formula & method & p-type limit of EF − EV(G0W0) [eV] & n-type pinning energy below the G0W0 conduction band minimum [eV] \\
\hline
spinel zinc gallium oxide & r2SCAN for the defects, against the other code's G0W0 band edges & 2.62 & -0.41 \\